Within DFT (r2SCAN), Na$_2$ErYS$_4$ [P2/m, #10] is found to have a cell volume V of 179.1 Å³, a number of formula units Z of 1 and a volume per atom of 22.39 Å³.

Within r²SCAN+rVV10, C$_7$H$_6$O$_2$S$_5$ [P2$_1$, #4] is found to have a conventional cell volume (40 atoms) of 501.2 Å³.

Mg$_4$Zr$_4$PdAu$_3$In$_4$ [P-43m, #215] was studied in DFT (r2SCAN), where its volume of the unit cell equals 319.7 Å³, its number of formula units Z equals 1 and its volume per atom equals 19.98 Å³.

Within DFT-PBEsol, ZrNbC$_2$ [R-3m, #166] is found to have a unit-cell volume (hexagonal axes, Z = 3) of 141.5 Å³ and a volume per atom of 11.80 Å³.

Within MACE-MPA-0 (machine-learned potential), Ba2ZrTaO6 [P4/mmm] is found to have a volume of the conventional unit cell (Z = 1) of 147.6 Å³.

Within WC, rock-salt gallium(III) nitride is found to have a unit-cell volume of 77.00 Å³ and a number of atoms in the cell of 8.

Within DFT (r2SCAN), Mg$_2$Al$_2$O$_5$ [P-1, #2] is found to have a volume of the unit cell (Z = 4) of 337.0 Å³ and a volume per atom of 9.360 Å³.

Ta$_{36}$InSi$_{17}$C$_{18}$ [Cm, #8] was studied in DFT (r2SCAN), where its unit cell volume equals 1997 Å³ and its number of atoms in the cell equals 144.

Within DFT (r2SCAN), LaYGa2O6 [I-42m] is found to have a unit cell volume of 226.5 Å³ and a number of atoms in the cell of 20.

Co$_2$OS [Pmmn, #59] was studied in DFT (r2SCAN), where its unit-cell volume (8 atoms) equals 83.47 Å³ and its volume per atom equals 10.43 Å³.

Within MACE-MPA-0 (machine-learned potential), V$_6$MoFe [Pm-3, #200] is found to have a unit cell volume of 104.9 Å³ and a number of atoms in the cell of 8.

Within PET-MAD-S 1.6 (machine-learned potential), Al$_3$Ga$_3$P$_2$As$_4$ [P3m1, #156] is found to have a conventional cell volume of 264.5 Å³, a number of formula units Z of 1 and a volume per atom of 22.05 Å³.

Within DFT (LDA), Sr2Br3I [P-6m2] is found to have a volume of the conventional unit cell of 272.4 Å³ and a number of formula units Z of 1.

Within r²SCAN+D3(BJ)-ATM, ZnSiN$_2$ (zinc silicon nitride) [P3m1, #156] is found to have a volume of the conventional unit cell (4 atoms) of 41.48 Å³ and a volume per atom of 10.37 Å³.

Hf$_2$IrSi$_2$ [Immm, #71] was studied in DFT-PBEsol, where its volume of the unit cell (10 atoms) equals 160.3 Å³ and its volume per atom equals 16.03 Å³.

Al3InSb3As [R3m] was studied in DFT-PBEsol, where its unit-cell volume (hexagonal axes, 24 atoms) equals 692.2 Å³ and its volume per atom equals 28.84 Å³.